First-principles data

We ran r2SCAN+rVV10 on ordered Hg0.25Cd0.75Te (space group I-42m) (for T = 300 K) and found that its size of cubic forces relative to harmonic forces in per cent for classical thermal motion is 25, its four-phonon share of heat-carrying phonon scattering in per cent is 35 and its 100 × κC/(κP + κC) is 8.
We ran r²SCAN on Ca2ZrTiSi2O10 (space group P-1) (at 300 K) and found that its size of cubic forces relative to harmonic forces in per cent for classical thermal motion is 14, its four-phonon share of heat-carrying phonon scattering in per cent is 14 and its 100 × κC/(κP + κC) is 18.
When Mg2Mn(PO4)2 (space group P21/c) (for T = 600 K) is calculated with r2SCAN+U, the size of cubic forces relative to harmonic forces in per cent for classical thermal motion is 19, the four-phonon share of heat-carrying phonon scattering in per cent is 16 and the 100 × κC/(κP + κC) is 21.
When ordered Sr0.2Ca0.8Se (space group C2/m) (for T = 600 K) is calculated with r2SCAN+rVV10, the size of cubic forces relative to harmonic forces in per cent for classical thermal motion is 25, the four-phonon share of heat-carrying phonon scattering in per cent is 17 and the 100 × κC/(κP + κC) is 7.
When MgScGaO4 (space group Imma) (for T = 300 K) is calculated with r²SCAN, the size of cubic forces relative to harmonic forces in per cent for classical thermal motion is 17, the four-phonon share of heat-carrying phonon scattering in per cent is 3 and the 100 × κC/(κP + κC) is 2.
We ran r2SCAN+rVV10 on P2Se (space group P21/m) (at 300 K) and found that its size of cubic forces relative to harmonic forces in per cent for classical thermal motion is 16, its four-phonon share of heat-carrying phonon scattering in per cent is 9 and its 100 × κC/(κP + κC) is 1.
We ran r2SCAN+rVV10 on HgCd2S3 (space group Cc) (for T = 300 K) and found that its size of cubic forces relative to harmonic forces in per cent for classical thermal motion is 25 and its four-phonon share of heat-carrying phonon scattering in per cent is 31.
When Sn3Se4 (space group R-3m) (for T = 300 K) is calculated with r2SCAN+rVV10, the size of cubic forces relative to harmonic forces in per cent for classical thermal motion is 24, the four-phonon share of heat-carrying phonon scattering in per cent is 8 and the 100 × κC/(κP + κC) is 6.
When tetragonal MgF2 (for T = 300 K) is calculated with r²SCAN, the size of cubic forces relative to harmonic forces in per cent for classical thermal motion is 17, the four-phonon share of heat-carrying phonon scattering in per cent is 8 and the 100 × κC/(κP + κC) is 2.
When MnTeO3 (space group Pnma) (for T = 300 K) is calculated with r2SCAN+U, the size of cubic forces relative to harmonic forces in per cent for classical thermal motion is 16, the four-phonon share of heat-carrying phonon scattering in per cent is 9 and the 100 × κC/(κP + κC) is 19.
We ran r2SCAN+rVV10 on InBi (space group P4/nmm) (at 300 K) and found that its size of cubic forces relative to harmonic forces in per cent for classical thermal motion is 28, its four-phonon share of heat-carrying phonon scattering in per cent is 16 and its 100 × κC/(κP + κC) is 3.
We ran r²SCAN on LaAlO3 (space group Imma) (at 600 K) and found that its size of cubic forces relative to harmonic forces in per cent for classical thermal motion is 16, its four-phonon share of heat-carrying phonon scattering in per cent is 16 and its 100 × κC/(κP + κC) is 18.